Simulation summary

Formula; Space group; Theory; Result
Ba₂Pd₄In₃Ga; P-4m2, tetragonal; r2SCAN; "unit cell volume 240.0 Å³; number of formula units Z 1"
Pd₃PtGe₂; C2/c, monoclinic; r2SCAN; cell volume V (Z = 4) 376.7 Å³
CePdI₆; P-31m, trigonal; r2SCAN+rVV10; cell volume (8 atoms) 313.6 Å³
TiV₃B₄; Pmm2, orthorhombic; r2SCAN; "unit cell volume 74.72 Å³; number of atoms in the cell 8; volume per atom 9.340 Å³"